Computed values

SrNi₂V₂O₈ in R-3, at 300 K / r2SCAN+U / lattice thermal conductivity along the c axis 1.3 W/m-K
CeOs4B4 in P42/n, at 300 K / r2SCAN / phonon thermal conductivity (κph) 16 W/m-K / isotopically pure lattice thermal conductivity 17 W/m-K / lattice thermal conductivity at a grain size of 100 nm 8.7 W/m-K / thermal diffusivity due to phonons 6.4 mm²/s / isochoric volumetric heat capacity 2.55 MJ/(m³ K) / anharmonic phonon linewidth as a percentage of phonon frequency (weighted by heat capacity) 0.72
Cu₂CdO₄ in I4₁/a, at 300 K / r2SCAN / lattice thermal conductivity along the a axis 8.4 W/m-K / phonon thermal conductivity along b 8.4 W/m-K / lattice thermal conductivity along the c axis 10 W/m-K
Y₂V₂O₇ in P-1, at 300 K / r2SCAN+U / phonon thermal conductivity (κph) 6.7 W/m-K / isotopically pure lattice thermal conductivity 6.7 W/m-K / lattice thermal conductivity at a grain size of 100 nm 4.3 W/m-K / thermal diffusivity due to phonons 3.1 mm²/s / isochoric volumetric heat capacity 2.18 MJ/(m³ K) / anharmonic phonon linewidth as a percentage of phonon frequency (weighted by heat capacity) 1.7
Er3NiGaS7 in P63, at 600 K / r2SCAN / phonon thermal conductivity (κph) 0.93 W/m-K / isotopically pure lattice thermal conductivity 0.94 W/m-K / lattice thermal conductivity at a grain size of 100 nm 0.79 W/m-K / thermal diffusivity due to phonons 0.45 mm²/s / isochoric volumetric heat capacity 2.04 MJ/(m³ K) / anharmonic phonon linewidth as a percentage of phonon frequency (weighted by heat capacity) 4.7
MgZrN₂ in R-3m, at 600 K / r2SCAN / phonon thermal conductivity (κph) 7.3 W/m-K / isotopically pure lattice thermal conductivity 7.4 W/m-K / lattice thermal conductivity at a grain size of 100 nm 5.7 W/m-K / thermal diffusivity due to phonons 2.2 mm²/s / isochoric volumetric heat capacity 3.36 MJ/(m³ K) / anharmonic phonon linewidth as a percentage of phonon frequency (weighted by heat capacity) 4.6
Rb₂CoF₄ in I4/mmm, at 300 K / r2SCAN+U / lattice thermal conductivity along the a axis 2.7 W/m-K / phonon thermal conductivity along b 2.7 W/m-K / lattice thermal conductivity along the c axis 1.7 W/m-K
Ba3SmInS6 in R-3c, at 600 K / r2SCAN+rVV10 / lattice thermal conductivity along the a axis 0.92 W/m-K / phonon thermal conductivity along b 0.92 W/m-K / lattice thermal conductivity along the c axis 1.3 W/m-K